* monoclinic LaPN$_2$ (space group C2/c): r²SCAN rms atomic displacement of lanthanum per Cartesian direction at 0 K 0.035 Å, rms atomic displacement of phosphorus per Cartesian direction at 0 K 0.054 Å, rms atomic displacement of nitrogen per Cartesian direction at 0 K 0.063 Å
* olivine-type NaLuSiO$_4$: r²SCAN rms atomic displacement of sodium per Cartesian direction at 0 K 0.062 Å, rms atomic displacement of lutetium per Cartesian direction at 0 K 0.029 Å, rms atomic displacement of silicon per Cartesian direction at 0 K 0.040 Å, rms atomic displacement of oxygen per Cartesian direction at 0 K 0.055 Å
* orthorhombic KPrF$_4$ (space group Pnma): r²SCAN rms atomic displacement of potassium per Cartesian direction at 0 K 0.058 Å, rms atomic displacement of praseodymium per Cartesian direction at 0 K 0.032 Å, rms atomic displacement of fluorine per Cartesian direction at 0 K 0.062 Å
* rhombohedral GaTe (space group R-3m): r2SCAN+rVV10 rms atomic displacement of gallium per Cartesian direction at 0 K 0.047 Å, rms atomic displacement of tellurium per Cartesian direction at 0 K 0.042 Å
* tetragonal Cu$_4$TiS$_4$ (space group I-42m): r²SCAN rms atomic displacement of copper per Cartesian direction at 0 K 0.051 Å, rms atomic displacement of titanium per Cartesian direction at 0 K 0.039 Å, rms atomic displacement of sulfur per Cartesian direction at 0 K 0.050 Å
* pure-silica chabazite (SiO$_2$) (space group R-3m): r²SCAN rms atomic displacement of silicon per Cartesian direction at 0 K 0.043 Å, rms atomic displacement of oxygen per Cartesian direction at 0 K 0.066 Å
* rhombohedral Ba$_3$SeO$_6$ (space group R-3): r²SCAN rms atomic displacement of barium per Cartesian direction at 0 K 0.039 Å, rms atomic displacement of selenium per Cartesian direction at 0 K 0.033 Å, rms atomic displacement of oxygen per Cartesian direction at 0 K 0.067 Å
* monoclinic CaVF$_5$ (space group C2/c): r2SCAN+U rms atomic displacement of calcium per Cartesian direction at 0 K 0.047 Å, rms atomic displacement of vanadium per Cartesian direction at 0 K 0.039 Å, rms atomic displacement of fluorine per Cartesian direction at 0 K 0.070 Å
* trigonal CaMg$_2$AsP (space group P3m1): r²SCAN rms atomic displacement of calcium per Cartesian direction at 0 K 0.053 Å, rms atomic displacement of magnesium per Cartesian direction at 0 K 0.057 Å, rms atomic displacement of arsenic per Cartesian direction at 0 K 0.041 Å, rms atomic displacement of phosphorus per Cartesian direction at 0 K 0.051 Å
* orthorhombic MgSi$_2$B$_{12}$ (space group Pnma): r²SCAN rms atomic displacement of magnesium per Cartesian direction at 0 K 0.057 Å, rms atomic displacement of silicon per Cartesian direction at 0 K 0.041 Å, rms atomic displacement of boron per Cartesian direction at 0 K 0.051 Å
* hexagonal Sr$_3$Ta$_6$Si$_4$O$_{26}$ (space group P-62m): r²SCAN rms atomic displacement of strontium per Cartesian direction at 0 K 0.050 Å, rms atomic displacement of tantalum per Cartesian direction at 0 K 0.028 Å, rms atomic displacement of silicon per Cartesian direction at 0 K 0.039 Å, rms atomic displacement of oxygen per Cartesian direction at 0 K 0.060 Å
* alpha-Hf$_2$O(PO$_4$)$_2$ (space group C2/m): r²SCAN rms atomic displacement of hafnium per Cartesian direction at 0 K 0.028 Å, rms atomic displacement of phosphorus per Cartesian direction at 0 K 0.038 Å, rms atomic displacement of oxygen per Cartesian direction at 0 K 0.058 Å
* pyroxene CaNiGe$_2$O$_6$: r2SCAN+U rms atomic displacement of calcium per Cartesian direction at 0 K 0.048 Å, rms atomic displacement of nickel per Cartesian direction at 0 K 0.040 Å, rms atomic displacement of germanium per Cartesian direction at 0 K 0.035 Å, rms atomic displacement of oxygen per Cartesian direction at 0 K 0.056 Å
* cubic ordered InAs$_{0.75}$P$_{0.25}$ (space group P-43m): r2SCAN+rVV10 rms atomic displacement of indium per Cartesian direction at 0 K 0.042 Å, rms atomic displacement of arsenic per Cartesian direction at 0 K 0.042 Å, rms atomic displacement of phosphorus per Cartesian direction at 0 K 0.050 Å
* Ba4FeTi2O10 (space group Cmce): r2SCAN+U rms atomic displacement of barium per Cartesian direction at 0 K 0.037 Å, rms atomic displacement of iron per Cartesian direction at 0 K 0.036 Å, rms atomic displacement of titanium per Cartesian direction at 0 K 0.038 Å, rms atomic displacement of oxygen per Cartesian direction at 0 K 0.060 Å
* orthorhombic ordered Ba$_{0.5}$Ca$_{1.5}$Ge (space group Pmc2$_1$): r²SCAN rms atomic displacement of barium per Cartesian direction at 0 K 0.043 Å, rms atomic displacement of calcium per Cartesian direction at 0 K 0.059 Å, rms atomic displacement of germanium per Cartesian direction at 0 K 0.048 Å